Simulation summary

According to r2SCAN shifted to the HSE06 gap, K2GaB5O10·4H2O (C222_1, #20) has a n∞ of 1.50, an electronic contribution to the dielectric constant of 2.24, a n at 589 nm of 1.51, a birefringence in the long-wavelength limit of 0.030, a birefringence (λ = 589 nm) of 0.031 and a constringence of 78. At the r2SCAN+rVV10 shifted to the HSE06 gap level, lithium calcium thorium telluride (Li2CaThTe4) (P2/m, #10) shows a n∞ of 2.71, an electronic contribution to the dielectric constant of 7.36, a n at 589 nm of 3.11, a birefringence in the long-wavelength limit of 0.099, a birefringence (λ = 589 nm) of 0.119 and an E_onset (direct absorption, α = 1/μm) of 2.38 eV. At the r2SCAN shifted to the HSE06 gap level, Mg2TaPd3Sb3 (Cc) shows a n∞ of 4.53, an electronic contribution to the dielectric constant of 20.5, a n at 589 nm of 4.35, a birefringence in the long-wavelength limit of 0.059, a birefringence (λ = 589 nm) of 0.349 and an E_onset (direct absorption, α = 1/μm) of 0.94 eV. At the r2SCAN+rVV10 shifted to the HSE06 gap level, Li3TeI (P2_1/m, #11) shows a n∞ of 1.99, an electronic contribution to the dielectric constant of 3.96, a n at 589 nm of 2.07, a birefringence in the long-wavelength limit of 0.018, a birefringence (λ = 589 nm) of 0.024 and a constringence of 19. According to r2SCAN shifted to the HSE06 gap, promethium dysprosium vanadium oxide (PmDyV2O8) (I-4m2, #119) has a n∞ of 2.02, an electronic contribution to the dielectric constant of 4.09, a n at 589 nm of 2.07, a birefringence in the long-wavelength limit of 0.166, a birefringence (λ = 589 nm) of 0.181 and a constringence of 29. At the r2SCAN+rVV10 shifted to the HSE06 gap level, C13H12Cl2N4OS (P-1, #2) shows a n∞ of 1.81, an electronic contribution to the dielectric constant of 3.28, a n at 589 nm of 1.86, a birefringence in the long-wavelength limit of 0.357, a birefringence (λ = 589 nm) of 0.410 and a constringence of 22. At the r2SCAN shifted to the HSE06 gap level, BaCeN2 (P63/mmc) shows a n∞ of 2.94, an electronic contribution to the dielectric constant of 8.62, a n at 589 nm of 3.74, a birefringence in the long-wavelength limit of 0.039, a birefringence (λ = 589 nm) of 0.164 and an E_onset (direct absorption, α = 1/μm) of 1.78 eV. According to r2SCAN shifted to the HSE06 gap, sodium ruthenium oxide (Na5RuO5) (C2/m, #12) has a n∞ of 2.15, an electronic contribution to the dielectric constant of 4.61, a n at 589 nm of 2.40, a birefringence in the long-wavelength limit of 0.176, a birefringence (λ = 589 nm) of 0.341 and an E_onset (direct absorption, α = 1/μm) of 2.56 eV. At the r2SCAN shifted to the HSE06 gap+SOC level, the Cs-K-Hg-Bi compound Cs2K2HgBi2 (R-3m, #166) shows a n∞ of 2.62, an electronic contribution to the dielectric constant of 6.87, a n at 589 nm of 3.53, a birefringence in the long-wavelength limit of 0.756, a birefringence (λ = 589 nm) of 1.969 and an E_onset (direct absorption, α = 1/μm) of 1.22 eV. According to r2SCAN shifted to the HSE06 gap, francium lanthanum niobium oxide (Fr3LaNb2O8) (P-3m1, #164) has a n∞ of 1.83, an electronic contribution to the dielectric constant of 3.37, a n at 589 nm of 1.87, a birefringence in the long-wavelength limit of 0.024, a birefringence (λ = 589 nm) of 0.025 and a constringence of 38. According to r2SCAN shifted to the HSE06 gap+SOC, Na4BaBi2 (R-3m) has a n∞ of 3.64, an electronic contribution to the dielectric constant of 13.3, a n at 589 nm of 3.14, a birefringence in the long-wavelength limit of 0.059, a birefringence (λ = 589 nm) of 0.036 and an E_onset (direct absorption, α = 1/μm) of 0.38 eV. According to r2SCAN shifted to the HSE06 gap, Na2LiP3O9·4H2O (P-1) has a n∞ of 1.48, an electronic contribution to the dielectric constant of 2.20, a n at 589 nm of 1.49, a birefringence in the long-wavelength limit of 0.029, a birefringence (λ = 589 nm) of 0.030 and a constringence of 83.